Calculated properties

r2SCAN gives Ba2Sr2Ag3 in C2/m, #12 a conventional cell volume (Z = 2) of 578.9 Å³ and a volume per atom of 41.35 Å³. PET-MAD-S 1.6 (machine-learned potential) predicts that wurtzite-derived Mg2SbN3 has a unit-cell volume of 326.6 Å³, a number of atoms in the cell of 24 and a volume per atom of 13.61 Å³. vdW-DF-cx predicts that Ca7Tl2AlO2 in Amm2, #38 has a conventional cell volume (Z = 2) of 542.4 Å³ and a volume per atom of 22.60 Å³. r2SCAN gives Sc2Mg2Rh in I4/mmm, #139 a unit cell volume (Z = 2) of 205.6 Å³. MACE-MPA-0 (machine-learned potential) gives Mn3Al3SiGe2 in Aem2, #39 a unit cell volume (36 atoms) of 454.1 Å³ and a volume per atom of 12.61 Å³. r2SCAN gives BaMn3Co8Sn3As2 in P4/mmm, #123 a unit cell volume of 261.3 Å³, a number of formula units Z of 1 and a volume per atom of 15.37 Å³. PBEsol predicts that CuMnSb in I-4m2, #119 has a unit cell volume of 106.8 Å³ and a number of atoms in the cell of 6. r2SCAN gives ScZn2Ga in Cm a unit cell volume of 666.0 Å³ and a number of atoms in the cell of 40. MACE-MPA-0 (machine-learned potential) gives NiCu4 in C2/m, #12 a unit cell volume (10 atoms) of 117.6 Å³. r2SCAN predicts that Ru4BeSi2 in Pnma has a cell volume V of 341.3 Å³ and a number of formula units Z of 4. r2SCAN gives Cs2Cd2O3 in P21/c, #14 a volume of the conventional unit cell of 289.8 Å³ and a number of atoms in the cell of 14. r2SCAN+rVV10 predicts that Nb2W in I4/mmm, #139 has a unit cell volume (6 atoms) of 102.7 Å³.